r²SCAN run on MgZrRhAl intermetallic (F4̄3m, no. 216) finished: highest polar longitudinal frequency = 339 cm-1